CrGe2F6 (P-1) was studied in rVV10 (remark: another spin order may be lower), where its magnetic moment per formula unit equals 4.00 μB.

WTeSe (P63mc) was studied in r2SCAN+D4, where its magnetic moment equals 0.00 μB per formula unit.

Rh2CoPb (I4/mmm) was studied in optB86b-vdW (remark: another spin order may be lower), where its net magnetic moment equals 2.12 μB per formula unit.

Li3(O2)2 (P-6m2) was studied in r²SCAN (remark: the magnetic order is undecided), where its total magnetic moment equals 1.00 μB per formula unit.